First-principles data

Within HISS, La4SnPbO10 [P2/m] is found to have a volume of the unit cell (16 atoms) of 218.0 Å³ and a volume per atom of 13.63 Å³.
Within r²SCAN, Ti$_3$Co$_2$BeO [Fd$\bar{3}$m] is found to have a volume of the unit cell (Z = 16) of 1269 Å³.